DFT results

Co2VO4 (#76); r²SCAN+U; heat of formation -1.81 eV atom⁻¹
Fe3PtB2 (#42); optB86b-vdW (remark: doubtful: it includes the strain energy of another functional's geometry); heat of formation -0.20 eV atom⁻¹
ordered CoSb2.25As0.75 (#148); r²SCAN+rVV10; heat of formation -0.16 eV atom⁻¹
ordered AlTe0.5Se0.5 (#156); MS-B86bl (remark: doubtful: it includes the strain energy of another functional's geometry); heat of formation -0.54 eV atom⁻¹
Nb2Co4Al3 (#164); DFT-HSE06 (remark: doubtful: it includes the strain energy of another functional's geometry); heat of formation -0.41 eV atom⁻¹
Ti4TaWAl6 (#12); DFT-r2SCAN; heat of formation -0.36 eV atom⁻¹
NaCaAu2As2 (P-3m1); DFT-r2SCAN; heat of formation -0.69 eV atom⁻¹
Au5Ag4 (I4/mmm); r²SCAN+rVV10 (remark: doubtful: it includes the strain energy of another functional's geometry); heat of formation -0.06 eV atom⁻¹
C14H14MnN10 (P-1); r²SCAN+rVV10; heat of formation 0.06 eV atom⁻¹
LaYHfSe5 (#36); r²SCAN+rVV10; heat of formation -1.96 eV atom⁻¹
NbFeB3 (#63); DFT-r2SCAN; heat of formation -0.55 eV atom⁻¹
BaRhZn2 (#160); DFT-HSE06 (remark: doubtful: it includes the strain energy of another functional's geometry); heat of formation -0.40 eV atom⁻¹